First-principles data

DFT-r2SCAN run on strontium hafnate (SrHfO3) (P4/mbm) finished: highest infrared-active longitudinal optical mode frequency = 733 cm-1